Q: What does r2SCAN give for D022 Al3V ([100], [001] shear strain component = +2.4%)?
A: The reflectance at 589 nm is 53.87 %, the refractive index at 589 nm is 5.306, the extinction coefficient at 589 nm is 2.498, the refractive index at 193 nm is 1.075 and the extinction coefficient at 193 nm is 3.275.